compound, symmetry, system, method, remark, result
monoclinic CuAgZnSiSe2Te2, C2, -, PET-OMAD-S (machine-learned potential), -, ΔH_f -0.21 eV/atom
rhombohedral SrZr(BO3)2, R-3, -, r²SCAN, -, "square root of the c-axis mean-square displacement (MSD) of Sr at 298 K 0.087 Å; root mean square atomic displacement (Sr, ⊥ c, 298 K) 0.099 Å; square root of the c-axis mean-square displacement (MSD) of Zr at 298 K 0.080 Å; root mean square atomic displacement (Zr, ⊥ c, 298 K) 0.066 Å; square root of the c-axis mean-square displacement (MSD) of B at 298 K 0.089 Å; root mean square atomic displacement (B, ⊥ c, 298 K) 0.075 Å"
I-copper tungsten sulfide (001), -, terminated by 2 S over Cu2W, r2SCAN+rVV10, -, cleavage energy 20.8 meV/Å²; half the trace of the surface stress tensor (tensile positive) 0.1 N/m
CrB-type tantalum monoboride, -, -, r²SCAN, -, Ta 5d partial density of states at the Fermi level per eV per Ta atom 0.35; B 2p partial density of states at the Fermi level per eV per B atom 0.043
tetragonal Lu2NbVCo8, P-4m2, 1 + 1 superlattice, PBEsol, doubtful, calculated density 10.54 g/cm3
cubic ScNi4Sn (100), F-43m, "terminated by Sc over 2 Ni and, on the other side, terminated by 2 Ni over Sn", r²SCAN, -, average surface energy 1.91 J m-2; mean surface stress (f_xx + f_yy)/2 (tension positive) 2.0 N/m
chalcopyrite ZnSnN2, I-42d, -, r²SCAN, -, average phonon frequency of the Zn atoms 177 cm-1; average phonon frequency of the Sn atoms 188 cm-1; average phonon frequency of the N atoms 533 cm-1
rhombohedral In4Bi3, R-3, "neutral carbon in an interstitial position (C_i), 28-atom cell", PBEsol, -, density of states within about 0.4 eV of the Fermi energy 0.469 states/eV per atom
Y2WCrC3, Cm, -, r²SCAN, -, V_zz(W) -13.1 ×10²¹ V/m²; η_Q(W) 0.21; V_zz(Cr) -1.47 ×10²¹ V/m²; η_Q(Cr) 0.45; absolute value of the nuclear quadrupole coupling constant of chromium 5.32 MHz; max. NQR freq. (Cr) 2.75 MHz
hexagonal PdPtNi6, P-6m2, spins alternating (0001) planes, BLYP, -, density of states within about 0.2 eV of the Fermi energy 2.736 states/eV per atom; spin polarization near E_F -3.24 %; highest spin moment of any atom 0.291 μB
tetragonal Al4C2SeS, I-4, holmium on the aluminum site (HoAl), r2SCAN with HSE06 band edges, -, photoluminescence linewidth at 300 K for recombination of a conduction-band electron with the defect in charge state +1 0.40 eV
monoclinic Fe4Rh, C2/m, -, r²SCAN, -, width of the photon-energy range with hyperbolic dispersion 0.00 eV; absorptive part ε_2 of the interband dielectric function averaged from 800 to 2500 nm 39
trigonal Na2ThF6, P321, -, r²SCAN, without LO-TO splitting, highest Γ-point phonon frequency 459 cm-1
K3CrF6, Fm-3m, -, HSE06, -, maximum absolute local magnetic moment on Cr (atomic-sphere integration) 2.42 μB
monoclinic Ba2CrO4 (001), P21/c, "terminated by Ba over O, pattern: 2 of 2 that end so, from the bulk band edges", r2SCAN+U, -, surface IP 2.30 eV
rhombohedral SmH2Br, R-3m, -, r2SCAN+rVV10, -, V_zz(Br) 2.71 ×10²¹ V/m²; η_Q(Br) 0.00; absolute value of the nuclear quadrupole coupling constant of bromine 20.2 MHz; max. NQR freq. (Br) 10.1 MHz